GeMgO₅Sn (C2/c)
functional: HSE
calculated bandgap energy: 3.97 eV

LiMnS₅Sm₂ (Cmc2₁)
functional: r²SCAN
m_h* along c: 1.3 m0
m_h* (∥ b): 1.4 m0
hole effective mass along a: 3.2 m0